First-principles data

formula  space group  method  result
HgTeO3  #2  r2SCAN meta-GGA  hole mass 8° off [101] 0.92 m_e; hole mass 4° off [10−1] 2.0 m_e; hole effective mass along b* 42 m_e
Tl2PuBr2Cl4  C2/m  r²SCAN+rVV10  valence-band hole effective mass at an angle of 4° to a 4.0 m_e; hole effective mass along b 8.1 m_e; hole eff. mass (4° from ab-plane normal) 11 m_e
Ba2Cu2S3  #12  r²SCAN+rVV10  valence-band hole effective mass at an angle of 8° to a 0.95 m_e; hole effective mass along b 1.0 m_e; hole eff. mass (8° from ab-plane normal) 7.7 m_e
delafossite CuRhO2  #166  r2SCAN meta-GGA  effective mass of holes in the a–b plane 1.8 m_e; hole effective mass along the c axis 6.9 m_e
Sr3Ta2VO9  P-3m1  r²SCAN+U  effective mass of holes in the a–b plane 1.6 m_e; hole effective mass along the c axis 30 m_e
RbSbS2  #2  r²SCAN+rVV10  hole eff. mass (16° from ab-plane normal) 2.6 m_e; effective mass of holes at 24° to the b-axis 7.1 m_e; valence-band hole effective mass at an angle of 6° to a 11 m_e
Cs2TaBr5Cl  #107  r²SCAN+rVV10  effective mass of holes in the a–b plane 16 m_e; hole effective mass along the c axis 28 m_e
Pb2BrCl3  P3m1  r²SCAN+rVV10  effective mass of holes in the a–b plane 1.8 m_e
AgCo2GaF8  #12  r²SCAN+U  hole effective mass along b 1.7 m_e; hole effective mass along the c axis 8.2 m_e
C9H13N5O6  #2  r²SCAN+rVV10  valence-band hole effective mass at an angle of 8° to a 3.1 m_e; hole effective mass mh* at 6° from [001] 9.2 m_e
CsPu2Cl7  #65  r²SCAN+rVV10  hole effective mass along b 44 m_e
Cs5P2I  #140  r²SCAN+rVV10  effective mass of holes in the a–b plane 0.54 m_e
BaAg2SiSeS3  #8  r2SCAN meta-GGA  hole eff. mass (13° from ab-plane normal) 0.46 m_e; hole effective mass along b 0.49 m_e; valence-band hole effective mass at an angle of 13° to a 0.74 m_e
PbThF6  #13  r²SCAN+rVV10  valence-band hole effective mass at an angle of 14° to the reciprocal axis a* 0.93 m_e; hole effective mass along b 3.1 m_e; hole effective mass mh* at 14° from [001] 4.0 m_e
CaBeSiO4  #8  r2SCAN meta-GGA  hole effective mass along b 1.0 m_e; hole eff. mass (4° from ab-plane normal) 2.5 m_e; valence-band hole effective mass at an angle of 4° to a 5.4 m_e
MnSb4O6Cl2  P212121  r²SCAN+U  effective hole mass parallel to a 11 m_e; hole effective mass along b 15 m_e